Computed values

Crystal	Space group	System	Method	Result
NbRhO4	I4_1md, no. 109	-	r²SCAN	per-axis rms displacement of Rh atoms from equilibrium at 298 K 0.052 angstrom; per-axis rms displacement of Nb atoms from equilibrium at 298 K 0.066 angstrom; per-axis rms displacement of O atoms from equilibrium at 298 K 0.073 angstrom
HfNbB2	Amm2	-	r²SCAN	formation energy per atom -0.82 eV per atom
In3Pd4Hf	I4/mmm, no. 139	-	r²SCAN	energy width ΔE of the hyperbolic window 0.00 eV; avg. Im ε_inter for λ from 800 to 2500 nm 31
Nb2SrO6	Pnma, no. 62	-	G0W0 from r2SCAN (with r2SCAN's spin-orbit coupling added)	computed G0W0+SOC direct band gap 4.77 eV; computed difference between the direct and fundamental band gaps (G0W0+SOC) 0.00 eV
RhSr2O4	I4/mmm, no. 139	-	r²SCAN	formation energy per atom -2.21 eV per atom
SrLa2Au3	P4/mmm	-	r²SCAN	small-sphere absorption in water over the 400–700 nm range 36 μm²/μm³; small-sphere absorption in water over the 700–1350 nm range 7.2 μm²/μm³
CuMn4Hf5	P4/mmm, no. 123	uniaxial ε_[110] = +2.4%, ε_⊥ = 0	HSE	computed VBM–CBM gap 0.00 eV
CuAu(101) on top of Sc2O3(110) (bixbyite structure)	-	-	r2SCAN+rVV10 with HSE06 band edges	electron injection barrier 2.71 eV